hexagonal lanthanum(0001) on a gold(111) substrate, fit 2 by r²SCAN+rVV10 => work of separation 3.09 J/m², shortest distance across 2.90 Å, contact potential -1.89 eV
aluminum phosphate (0001) on a Ca$_{3}$BN$_{3}$(110) substrate by r²SCAN+rVV10 => work of separation 2.38 J/m², shortest distance across 1.78 Å, interface dipole 2.23 eV
MgAu(110) on an yttrium orthosilicate (20-1) substrate by r²SCAN+rVV10 (remark: this method failed a lab check: work of separation) => work of separation 1.16 J/m²
potassium fluoride (100) on a RbO(011) substrate, fit 2 by r²SCAN+rVV10 => work of separation 0.188 J/m², shortest distance across 2.86 Å, interface dipole -0.0816 eV
P42/mnm TaO2(100) on Cmcm BaZnOS(010) by r²SCAN+rVV10 (remark: this method failed a lab check: work of separation) => work of separation 1.01 J/m²
TaRu(101) on a potassium magnesium fluoride (100) substrate by r²SCAN+rVV10 (remark: this method failed a lab check: work of separation) => work of separation 0.92 J/m²
boron phosphide (110) on a lanthanum zirconate (110) substrate by r²SCAN+rVV10 => work of separation 0.707 J/m², shortest distance across 1.42 Å, interface dipole 1.64 eV
diiridium phosphide (100) on a t-ZrO$_{2}$(001) substrate by r²SCAN+rVV10 (remark: this method failed a lab check: work of separation) => work of separation 1.68 J/m²
tantalum hemicarbide (01-11) on a BaMoO$_{3}$(110) substrate by r²SCAN+rVV10 => work of separation 2.53 J/m², shortest distance across 2.01 Å, contact potential 1.12 eV
P213 OsSi(100) on P3221 SiO2(01-11), fit 3 by r²SCAN+rVV10 => work of separation 1.28 J/m², shortest distance across 1.73 Å, interface dipole -0.481 eV
iridium(001)/lanthanum scandate (100) by r²SCAN+rVV10 (remark: this method failed a lab check: a work of adhesion's change between two substrates) => work of separation 2.14 J/m², work of adhesion (at most twice the metal's surface energy) 2.14 J/m², contact angle 113 degrees
2L-MgCl$_{2}$ (SG 164) by r²SCAN+rVV10 => work of separation 0.17 J/m², shear stiffness 9.6 GPa/nm, gap between the layers' outermost nuclei 3.114 Å
dihafnium sulfide (10-10) on a bismuth phosphate (0001) substrate by r²SCAN+rVV10 (remark: this method failed a lab check: work of separation) => work of separation 2.14 J/m²
lead selenide (110) on a zirconium triselenide (001) substrate by r²SCAN+rVV10 => work of separation 0.308 J/m², shortest distance across 3.46 Å, interface dipole -0.0646 eV
beryllium(0001)/B-terminated vanadium diboride (0001) by r²SCAN+rVV10 => work of separation 3.06 J/m², work of adhesion (at most twice the metal's surface energy) 3.06 J/m², contact angle 58 degrees, spacing 1.54 Å
calcium(100) on a CaGeN$_{2}$(001) substrate by r²SCAN+rVV10 (remark: this method failed a lab check: work of separation) => work of separation 2.37 J/m²